the Pt (111)/LaCu$_{2}$ (0001) interface was studied in r2SCAN+rVV10, where its interface separation energy equals 4.00 J m-2, its closest atomic contact across the interface equals 2.64 Å and its Φ(Pt) − Φ(LaCu$_{2}$) equals 3.08 eV.